DFT results

formula	symmetry	case	theory	result
CaC4O4	I41/amd	-	r²SCAN	static dielectric constant 7.0
BaGe4O9	P321	(10-11) surface, ending in half a plane of O over Ge, from the bulk band edges	r²SCAN	surface ionization potential 8.00 eV